Computed values

## rhombohedral PbHgO3 (R-3)
r2SCAN meta-GGA results
magnetic moment per atom: 0.00 μB/atom

## rhombohedral CsCa2InCl6 (R3)
GGA-PBEsol results
lowest optical-branch frequency at the BZ center (negative for an imaginary mode): 31.36 cm⁻¹
ε_∞ (isotropic average): 3.175
zero-frequency electronic refractive index (directional average): 1.782
linear birefringence (e-ray index minus o-ray index): -0.022

## monoclinic SrHfGeO5 (C2/c)
r2SCAN meta-GGA results
rms atomic displacement of strontium per Cartesian direction at 298 K: 0.114 Å
rms atomic displacement of hafnium per Cartesian direction at 298 K: 0.066 Å
rms atomic displacement of germanium per Cartesian direction at 298 K: 0.066 Å
rms atomic displacement of oxygen per Cartesian direction at 298 K: 0.091 Å

## hexagonal Re5B6 (P6_3/mmc)
r2SCAN meta-GGA results
mean atomic volume: 10.1 A^3/atom

## orthorhombic Sr4CoNbO8 (Cmmm), T = 300 K
r2SCAN+U results
phononic part of the thermal conductivity for heat flow along the crystallographic a axis: 7.2 W/(m K)
lattice thermal conductivity κ_l in the b direction: 5.8 W/(m K)
c-axis lattice thermal conductivity: 7.1 W/(m K)

## tetragonal ZnInGa3 (I4mm)
r2SCAN meta-GGA results
ρλ along the worst axis: 16.0 ×10⁻¹⁶ Ω m²

## monoclinic Lu3IrO7 (P2_1/m)
r2SCAN meta-GGA results
46 component of the elastic stiffness tensor in Voigt notation: -11.6 GPa

## monoclinic ZnH2C4O4 (C2/c)
r2SCAN meta-GGA results
F_vib including zero-point energy at 50 K: 154 meV atom⁻¹
F_vib including zero-point energy at 100 K: 153 meV atom⁻¹
F_vib including zero-point energy at 200 K: 145 meV atom⁻¹
F_vib including zero-point energy at 298 K: 132 meV atom⁻¹
F_vib including zero-point energy at 600 K: 68 meV atom⁻¹
F_vib including zero-point energy at 1000 K: -59 meV atom⁻¹

## monoclinic SrIn2USe4 (P2/m)
HSE06 hybrid DFT results
theoretical bandgap energy: 0.93 eV

## orthorhombic MnTeO3 (Pnma)
r2SCAN+U results
E above hull: 38 meV atom⁻¹
density: 5.83 g cm⁻³
SOC-corrected formation energy: -1.535 eV/atom

## orthorhombic Ag4Zn (Immm)
GGA-PBEsol results
lowest optical-branch frequency at the BZ center (negative for an imaginary mode): 49.99 cm⁻¹

## tetragonal RhPtAl2 (I4/mmm)
r2SCAN+SOC results
formation energy per atom: -1.07 eV/atom

## NiSb–ZnTe(110) interface
r2SCAN with HSE06 band edges results
remark: this method failed a lab check: a barrier's change between two contacts on one III–V crystal; this method failed a lab check: a barrier's change between two nitrides or other such compounds on Si or Ge
Φ_Bn: 1.11 eV
Φ_Bp: 0.85 eV

## Fm-3m NaCl(100) grown on Fm-3m MgSe(100)
r2SCAN+rVV10 results
ideal work of separation: 0.65 J/m^2
shortest film–substrate distance: 2.79 Å
interfacial dipole energy: -1.53 eV

## monoclinic SrCa3O4 (C2/m), temperature: 300
HSE06 hybrid DFT results
lattice thermal conductivity along the most conductive direction at 300 K from the Boltzmann transport equation with HSE06: 9.29 W/(m K)
Tr(κ_L)/3 of the isotope-pure crystal at 300 K from the phonon Boltzmann equation with HSE06: 7.56 W/(m K)
relative contribution of four-phonon processes to the scattering of heat-carrying modes at 300 K, from the Boltzmann transport equation with HSE06: 7.0 %
HSE06 BTE mean free path Λ_50 at 50% thermal conductivity accumulation at 300 K: 34.2 nm
lattice thermal conductivity κ_a at 300 K (Boltzmann transport, HSE06 hybrid functional): 7.04 W/(m K)
κ_lat along the b axis at 300 K from the phonon Boltzmann equation in HSE06: 9.29 W/(m K)

## monoclinic BaAgN (C2/m)
r2SCAN+rVV10 results
ρλ along the worst axis: 45.0 ×10⁻¹⁶ Ω m²

## trigonal NbMnGaC (P-3m1)
r2SCAN meta-GGA results
site-projected magnetic moment of Mn: 2.48 Bohr magnetons
site-projected magnetic moment of Ga: -0.06 Bohr magnetons

## Ba2MnTiS6 (R-3m)
r2SCAN meta-GGA results
per-atom electron population of the occupied Ba(5p) states: 6.0
occupied Ba 5p band center relative to the valence band maximum: -12.73 eV
per-atom electron population of the occupied Mn(3d) states: 5.3
occupied Mn 3d band center relative to the valence band maximum: -3.75 eV
per-atom electron population of the occupied Ti(3d) states: 2.7
per-atom electron population of the occupied S(3p) states: 4.9

## monoclinic Sr2EuPaO6 (C2/m)
r2SCAN meta-GGA results
E above hull: 11 meV atom⁻¹
energy of cohesion: 6.35 eV/atom
density: 6.75 g cm⁻³
SOC-corrected formation energy: -3.448 eV/atom

## monoclinic Sr4PI5 (C2/m)
r2SCAN+rVV10 shifted to the HSE06 gap results
refractive index in the long-wavelength limit: 2.04
ε_∞: 4.14
optical constant n at 589 nm: 2.14
static electronic birefringence: 0.014
Δn at 589 nm: 0.033
Abbe number: 11

## Y2NiCoO6 (R-3)
r2SCAN+U results
11 component of the elastic stiffness tensor in Voigt notation: 306 GPa
12 component of the elastic stiffness tensor in Voigt notation: 169 GPa
13 component of the elastic stiffness tensor in Voigt notation: 106 GPa
33 component of the elastic stiffness tensor in Voigt notation: 272 GPa
44 component of the elastic stiffness tensor in Voigt notation: 54.2 GPa
14 component of the elastic stiffness tensor in Voigt notation: -13.0 GPa

## KBe2ScCl8 (R-3)
r2SCAN+rVV10 results
E above hull: 38 meV atom⁻¹
energy of cohesion: 4.01 eV/atom
density: 2.36 g cm⁻³

## tetragonal InSb (100) (P4_2/mnm), film 11.9 angstroms in thickness
r2SCAN meta-GGA results
surface ionization potential (IP): 4.86 eV
experiment: InSb (F-43m): surface ionisation energy 4.8 eV (photoemission threshold)

## orthorhombic Y2Rh5B4 (Fmmm)
r2SCAN meta-GGA results
per-atom electron population of the occupied Y(4d) states: 1.9
mean energy of the filled yttrium 4d states measured from the Fermi level: -3.21 eV
per-atom electron population of the occupied Rh(4d) states: 8.1
mean energy of the filled rhodium 4d states measured from the Fermi level: -3.85 eV
per-atom electron population of the occupied B(2p) states: 2.4
mean energy of the filled boron 2p states measured from the Fermi level: -4.43 eV

## tetragonal TlPuSe4 (P4/nbm)
r2SCAN+rVV10 results
electron eff. mass (ab plane): 1.0 mₑ

## monoclinic Ba2SrTaO6 (C2/m)
HSE06 hybrid DFT results
theoretical minimum direct band gap: 0.39 eV

## R-3m Ca2PI(0001) on F-43m InAs(111)A
r2SCAN+rVV10 results
ideal work of separation: 0.42 J/m^2
shortest film–substrate distance: 2.85 Å
interfacial dipole energy: 0.82 eV

## LaTa3O9 (Pnma), (100) surface
r2SCAN meta-GGA results
surface energy: 1.25 J/m^2

## monoclinic Rb6AuBr2Cl3 (C2/m)
r2SCAN+rVV10 shifted to the HSE06 gap results
refractive index in the long-wavelength limit: 1.68
ε_∞: 2.83
optical constant n at 589 nm: 1.73
static electronic birefringence: 0.008
Δn at 589 nm: 0.015
Abbe number: 20

## hexagonal SrNiCu (P-6m2)
r2SCAN meta-GGA results
11 component of the elastic stiffness tensor in Voigt notation: 113 GPa
12 component of the elastic stiffness tensor in Voigt notation: 54.9 GPa
13 component of the elastic stiffness tensor in Voigt notation: 37.3 GPa
33 component of the elastic stiffness tensor in Voigt notation: 79.2 GPa
44 component of the elastic stiffness tensor in Voigt notation: 29.0 GPa

## cubic YInF6 (Fm-3m), magnesium replacing indium
r2SCAN with HSE06 band edges results
remark: further charges may be stable
zero-phonon line for electron capture in charge state 0: 5.13 eV
Franck–Condon shift for electron capture at charge 0: 2.23 eV
mean phonon energy of the q → q − 1 electron-capture transition with q = 0: 40 meV
lower-bound Huang-Rhys factor for capture of an electron by the defect with charge 0: 55.0
classical electron capture barrier ΔE_b (initial charge 0): 0.94 eV
emission maximum assuming radiative electron capture by a center of charge 0: 2.90 eV

## CuAgZnGa (P4mm)
r2SCAN meta-GGA results
ħω_p: 8.33 eV
Fermi velocity v_F (rms): 12.9 ×10⁵ m/s
electrical resistivity times electron MFP: 9.57 ×10⁻¹⁶ Ω m²
minimum plasma frequency: 8.25 eV
maximum plasma energy ħω_p: 8.50 eV
resistivity–mean free path product along the best axis: 9.39 ×10⁻¹⁶ Ω m²